Calculated properties

Ta3Ga2C in P4132 by r²SCAN → abs(C_Q) for Ga 20.6 MHz, position of the highest-frequency peak in the gallium NQR spectrum 10.3 MHz, carbon electric field gradient (V_zz) -0.86 ×10²¹ V/m², C quadrupolar asymmetry parameter η_Q 0.00